First-principles data

| Crystal | Symmetry | System | Method | Result |
|---|---|---|---|---|
| bromoform (CHBr3) | P63 | pressure: 1.5 GPa | rVV10 | average volume per atom 21.2 Å³/atom |
| Mo13O33 | P1 | - | HSE | max abs(m) in Mo atomic spheres 1.21 μ_B; max abs(m) in O atomic spheres 0.12 μ_B |